Formula & Symmetry & Method & Δa/a_0 in percent at a ΔV/V_0 of 1% & Δc/c (%) per 1% ΔV/V \\
\hline
Hg₂Mg & I4/mmm, #139 & DFT-r2SCAN & 0.43 & 0.14 \\